Simulation summary

Au₃Cu₂, (001) film, t_film ≈ 13 Å, surface ∥ parent {111}_tet, Zn replacing the outermost Au by PBEsol => ⟨dNN⟩ 2.520 Å, vertical distance between the top and bottom atoms 11.28 Å, minimum distance d_min from a substitution site to any atom in the rest of the slab 2.429 Å
thortveitite-type In₂Si₂O₇, -2.4% strain along [010], no Poisson relaxation by r2SCAN => ⟨dNN⟩ 1.706 Å, shortest In–neighbor distance in the first coordination shell 2.098 Å, longest In bond length in the first coordination shell 2.247 Å
PdTeSe(010) [#11], film thickness 7.8 Å by r2SCAN => ⟨dNN⟩ 2.569 Å, z_max − z_min of the slab's atomic positions 6.359 Å, smallest interatomic separation 2.525 Å
ZrSb [Cmcm], (010) surface, 10.4 Å film by r2SCAN => ⟨dNN⟩ 2.906 Å, z_max − z_min of the slab's atomic positions 8.834 Å, smallest interatomic separation 2.845 Å